First-principles data

According to r²SCAN+rVV10, MoO₂(HPO₄)·H₂O (No. 11) (remark: has imaginary modes) has a maximum imaginary frequency in the phonon spectrum (given as negative) of -223 1/cm, a phonon cut-off frequency ν_max of 3752 1/cm and a highest LO phonon frequency at Γ of 3752 1/cm.
According to r²SCAN, Ba2InIrO6 (Fm-3m) (remark: has imaginary modes) has a maximum imaginary frequency in the phonon spectrum (given as negative) of -361 1/cm.